First-principles data

## rhombohedral Bi2As2STe5 in R3m
HSE06 results
calculated band gap: 0.7 eV

## Fe2PtCu in Cmmm
r2SCAN results
magnetisation: 1.44 T
spin polarisation at Fermi level: -46 %

## rhombohedral Ca2AtBr3 in R-3m
r2SCAN+rVV10 shifted to the HSE06 gap results
refractive index at 589 nm (across c): 1.89
refractive index at 589 nm (along c): 1.88

## tetragonal Pd7MgSb2 in I4/mmm
r2SCAN results
states at Fermi level with spin-orbit coupling: 0.29 per eV per atom

## triclinic CaAs3(010) surface in P-1, Ca termination above 2 As
r2SCAN results
work function: 3.4 eV

## Ag5ZnAl2 in Pbam
r2SCAN results
colour CIELAB (L*): 87
colour CIELAB (a*): 0.00
colour CIELAB (b*): 1
colour CIELAB (C*): 1

## monoclinic HgCa4O5 in C2/m
G0W0 from r2SCAN results
least direct gap by G0W0 from r2SCAN: 3.67 eV
excess of the least direct gap over the band gap by G0W0 from r2SCAN: 0.38 eV

## monoclinic NpTl3F7 in Cm
r2SCAN+U results
magnetisation: 0.16 T

## I-42d CuAlSe2(101) on I-42d AgGaS2(101), fit 3
r2SCAN+rVV10 results
remark: this method missed its lab check
valence offset (film less substrate): 0.57 eV
conduction offset (film less substrate): 0.52 eV

## hexagonal In2CuIrMg4 in P-6m2
HSE12s results
density of states within about 0.2 eV of the Fermi level: 0.308 states/eV per atom

## trigonal GeSiC in P3m1, P = 3 GPa
r2SCAN results
lattice constant a: 3.318 Å
lattice constant c: 8.629 Å
density: 4.550 g/cm³
mean distance to the nearest neighbour: 1.955 Å
shortest distance from Ge to its first shell of neighbours: 1.965 Å
longest distance from Ge to its first shell of neighbours: 2.025 Å

## rhombohedral GaGeS in R-3m
r2SCAN+rVV10 results
mean Bader basin volume (Ga): 15.3 Å³
mean Bader basin volume (Ge): 21.4 Å³
mean Bader basin volume (S): 29.7 Å³